[DFT (r2SCAN)] SrLa2HfO6 (space group R-3): unit cell volume (hexagonal axes, 30 atoms) = 473.9 Å³, volume per atom = 15.79 Å³
[r2SCAN+rVV10] orthorhombic SrMgIn₂ (space group Pnma): unit cell volume = 439.7 Å³, number of formula units Z = 4
[DFT (LDA)] TaNbN2 (space group Imm2): volume of the conventional unit cell = 84.06 Å³, number of formula units Z = 2
[r2SCAN+rVV10] triclinic AgMnF₆ (space group P1̄): unit cell volume = 97.60 Å³, number of atoms in the cell = 8
[MACE-MPA-0 (machine-learned potential)] rhombohedral GeSb₂Se₂Te₂ (space group R3̄m): unit cell volume (hexagonal axes, Z = 3) = 582.5 Å³
[r2SCAN+U] orthorhombic MnF₂ (space group Pca2₁): unit cell volume = 141.8 Å³, number of atoms in the cell = 12, volume per atom = 11.82 Å³
[DFT-PBEsol] Co3Pd3In2Bi2 (space group Pmm2): conventional cell volume = 176.9 Å³, number of atoms in the cell = 10
[DFT (r2SCAN)] tetragonal CaRhAuGa₂ (space group P4/nmm): unit cell volume = 192.8 Å³, number of atoms in the cell = 10
[RPBE] rhombohedral SnGeSi₆ (space group R3m): conventional cell volume (hexagonal axes) = 552.0 Å³, number of formula units Z = 3, volume per atom = 23.00 Å³
[DFT (r2SCAN)] tetragonal BaSr (space group P4/mmm): volume of the unit cell = 123.9 Å³, number of formula units Z = 1
[r2SCAN+D3(BJ)-ATM] orthorhombic Sn₃ZnO₄ (space group Fmm2): conventional cell volume = 540.0 Å³, number of atoms in the cell = 32
[PET-OMat-S (machine-learned potential)] orthorhombic NbVN₂ (space group Imm2): conventional cell volume (8 atoms) = 79.49 Å³, volume per atom = 9.936 Å³
[DFT-PBEsol] Fe10InSn (space group C2/m): volume of the conventional unit cell = 296.3 Å³, number of atoms in the cell = 24
[DFT (r2SCAN)] orthorhombic SrZnO₂ (space group Pnma): cell volume V (16 atoms) = 220.0 Å³
[AM05] orthorhombic Nb₂O₅ (space group Cmmm): volume of the conventional unit cell = 193.6 Å³, number of atoms in the cell = 14
[RPBE] monoclinic Pb₂Nb₂O₃(SeO₃)₄ (space group C2/c): unit-cell volume = 1638 Å³, number of atoms in the cell = 92